Simulation summary

We ran a photovoltaic cell's simulation (drift-diffusion, with HSE06's gap and AMSET on r²SCAN's bands) on BiGeTe3 (R-3) (light: 638, lifetime: 1, gap: HSE06, bands: semilocal) and found that its cell efficiency under the laser at 638 nm is 1.16 %, its open-circuit voltage under the laser at 638 nm is 0.06 V, its short-circuit current per watt under the laser at 638 nm is 515 mA/W and its fill factor under the laser at 638 nm is 35 %.